Calculated properties

r2SCAN gives Mg2 N1 Sb1 (No. 166) a mean Bader charge (Mg) of 1.67 e, a mean Bader charge (Sb) of -0.85 e and a mean Bader charge (N) of -2.49 e.
G0W0 with spin-orbit coupling predicts that ordered MgTe<sub>0.75</sub>S<sub>0.25</sub> (No. 25) has a computed band gap of 3.43 eV.